Calculated properties

We ran r2SCAN meta-GGA on Y3Au3Bi2Sb2 (space group #199) and found that its magnetization M is 0.00 μB/atom. We ran SCAN on Ti2FeRe (space group #123) and found that its average DOS within approximately ±0.4 eV of the Fermi level is 0.629 states/eV per atom. When ZnCo2F6 (space group P42/mnm) is calculated with r2SCAN+U, the calculated minimum direct energy gap is 3.90 eV. When 2H-tungsten(IV) selenide is calculated with GFN1-xTB (tight binding), the min. optical phonon freq. at Γ (imag. as negative) is 23.73 cm^-1.